Calculated properties

Crystal, Functional, Remark, Calculated band gap excluding tail states [eV]
"non-crystalline Te-Se-Sb-Ga (16.7 at.% Se, 14 at.% Sb and 10 at.% Ga, balance Te)", DFT-HSE06, a learned potential made the glass, 1.256
"non-crystalline S-As-Sb (40 at.% As and 12 at.% Sb, balance S)", DFT-HSE06, a learned potential made the glass, 2.230
amorphous As27Ge18Te45.1Se9.9, DFT-HSE06, a learned potential made the glass, 1.50
amorphous As21S79, r2SCAN+D3, a learned potential made the glass, 2.155
"non-crystalline Se-As-Si (17 at.% As and 5 at.% Si, balance Se)", DFT-HSE06, a learned potential made the glass, 2.319